1. Ba2Sr2In [I4/mmm]: r2SCAN EFG asymmetry (Ba) 0.00, EFG asymmetry (Sr) 0.00, EFG asymmetry (In) 0.00
2. interface between YPt3 and 4H-SiC(000-1): r²SCAN with HSE06 band edges (remark: this method failed its lab check) Schottky barrier height for electrons 1.18 eV, Schottky barrier height for holes 1.96 eV
3. Hf2PdGe2 [P4/mbm]: optB88-vdW mean density of states in a window of roughly ±0.2 eV centred on EF 0.410 states/eV per atom
4. tetragonal zircon BVO, (1 0 0) face: the study of adsorption in HSE06+D4 (starting from r²SCAN's structures) E_ads of OH (HSE06+D4) 2.46 eV
5. CdV2O4 [I41/a]: r²SCAN+U Pugh's ductility index (B/G) 3.49, P-wave velocity VP 6.55 km s⁻¹, transverse speed of sound 2.98 km s⁻¹, average sound velocity 3.36 km s⁻¹, characteristic Debye temperature Θ 440 K, minimum lattice thermal conductivity 1.3 W/m·K
6. orthorhombic strontium stannate [Pnma]: r2SCAN total magnetic moment per atom 0.0 Bohr magnetons per atom
7. Rh3Ag2Sb [P-3m1], -1.2% biaxial strain in the (0001) plane: r2SCAN cell volume per atom 16 Å³/atom
8. Y6BiTe5 [C2/m]: r²SCAN+rVV10 DOS-weighted average of E − EF over occupied Te 5s states -12.99 eV, tellurium 5p occupation number per atom 4.5, DOS-weighted average of E − EF over occupied Te 5p states -4.69 eV
9. cadmium hafnate (CdHfO3) [R3c]: MS2 (remark: doubtful: it includes the strain energy of another functional's geometry) E_form -2.5 eV per atom
10. KSi2N3 [Cmc21], at 600 K: r2SCAN median phonon mean free path for heat conduction 59 nm, median heat-carrier speed 5.2 km s⁻¹, median phonon lifetime (heat-carrying modes) 9.4 ps
11. GaPOS3 [P1], +1.2% uniaxial strain along [001]: evGW@r²SCAN computed minimum vertical band gap 5.512 eV
12. orthorhombic Pd3Te2(010)/cubic KCl(100): r²SCAN+rVV10 with HSE06 band edges (remark: this method failed a lab check: a barrier's change between two metals on one substrate) Schottky barrier height for electrons 3.19 eV, Schottky barrier height for holes 3.41 eV
13. Cu2Sb2S5 [C2/m]: r²SCAN+rVV10 ε1 at 633 nm 7.7, imaginary relative permittivity (2nk) at 633 nm 5.1
14. Zr3RhPt2ZnAl2 [Amm2]: r2SCAN E_form -1.0 eV per atom
15. Na2Tm2US6 [C2/m]: r2SCAN (remark: 4f levels left out) energy above the ground-state hull 25 meV atom⁻¹, calculated density 5.02 g/cm³, total magnetization excluding 4f moments 0.00 μB per formula unit
16. monoclinic niobium oxyphosphate: r2SCAN energy above the ground-state hull 0.0 meV atom⁻¹, cohesive energy Ec 6.13 eV per atom, calculated density 3.39 g/cm³
17. ScCuGa2 [Cmcm]: HSE12 mean density of states in a window of roughly ±0.2 eV centred on EF 0.292 states/eV per atom
18. LaPd6Au [P4/mmm]: r2SCAN unscreened intraband plasma energy 4.25 eV, smallest eigenvalue of the unscreened plasma frequency tensor 3.09 eV, lowest-energy plasmon 9.90 eV, solar absorptivity of the opaque material 44 %, visible transmittance T_vis at a film thickness of 10 nm 26 %, spectral width of the indefinite-permittivity range 0.00 eV
19. Ge(TeO3)2 [P21/c], at 600 K: r2SCAN size of cubic forces relative to harmonic forces in per cent for classical thermal motion 20, 100 × τ_4ph⁻¹/τ_total⁻¹ for heat-carrying modes 12, wave-like tunneling share of κL in percent 10
20. HgZn3S2Se2 [Pm]: LDA bulk modulus B 73 GPa
21. Y2ZrN2S2 [P2/m]: r²SCAN+rVV10 cell volume per atom 18 Å³/atom
22. PuMgBe2H8 [P-3]: r2SCAN plasma frequency 0.58 eV, r.m.s. Fermi speed 1.82 ×10⁵ m/s, λ × ρ0 289 ×10⁻¹⁶ Ω m², min. plasma freq. 0.30 eV, maximum plasma energy ħω_p 0.68 eV, resistivity scaling figure of merit ρλ for the best axis 218 ×10⁻¹⁶ Ω m²
23. CuAlIBr3 [P1]: r²SCAN+rVV10 computed minimum vertical band gap in the presence of SOC 2.91 eV
24. Ga2AlB2N5 [Imm2], at 6 GPa: rVV10 lowest zone-center optical phonon frequency (negative if imaginary) 152.4 1/cm